Computed values

HSEsol gives In17NbSb6S36 [Pm] a volume of the conventional unit cell of 1375 Å³ and a number of atoms in the cell of 60.